Simulation summary

HSE06, as a correction to r2SCAN+rVV10 predicts that K<sub>2</sub>MoF<sub>5</sub>(100) surface in C2/c has a surface ionisation energy by HSE06 of 4.08 eV and a surface electron affinity by HSE06 at the most stable face of 0.09 eV.